DFT results

Crystal & Symmetry & Case & Method & Result \\
\hline
Mg2Cu3Zn & R-3m & pair: Cu Zn & PET-MAD, in a cluster expansion on structures that the potential relaxed and DFT didn't & disordering temperature by a learned potential's cluster expansion 190 K; temperature of full disorder by a learned potential's cluster expansion 200 K; share of antisites at 1000 K by a learned potential's cluster expansion 75 %; ordering energy by a learned potential's cluster expansion 11 meV per atom \\
Rh2AuSn4 & R-3m & pair: Au Rh & PET-MAD, in a cluster expansion on structures that the potential relaxed and DFT didn't & disordering temperature by a learned potential's cluster expansion 1890 K; share of antisites at 1000 K by a learned potential's cluster expansion 7.1 %; ordering energy by a learned potential's cluster expansion 45 meV per atom \\